Calculated properties

Formula, Space group, Case, Theory, Result
beta-PbO, Pbcm, +1% biaxial strain in the (100) plane, rVV10, lowest Γ-point phonon frequency excluding acoustic modes (imaginary reported as negative) 17.49 cm-1
monoclinic ZrO2, P21/c, C on O's site next to Si on Zr's site, HSE06, metastable charge-state transition level (2+/+) referenced to the VBM 3.50 eV; metastable charge-state transition level (2+/+) under the CBM 1.71 eV; metastable charge-state transition level (+/0) referenced to the VBM 3.60 eV; metastable charge-state transition level (+/0) under the CBM 1.60 eV; metastable charge-state transition level (0/−) referenced to the VBM 3.43 eV; metastable charge-state transition level (0/−) under the CBM 1.78 eV